crystal, symmetry, case, theory, result
hexagonal YZrB4, "P6/mmm, hexagonal", spin-orbit: if heavy, r2SCAN with the coupling to phonons, "r2SCAN electronic specific heat coefficient γ, including any spin-orbit correction 4.09 mJ/(mol K²)"
tetragonal Cs2TiBr4Cl2, "I4/mmm, tetragonal", -, DFT-PBEsol, Hill shear modulus 6.11 GPa; E_VRH 15.51 GPa; elastic stiffness c11 19.85 GPa; elastic stiffness c12 4.97 GPa; elastic stiffness c13 8.35 GPa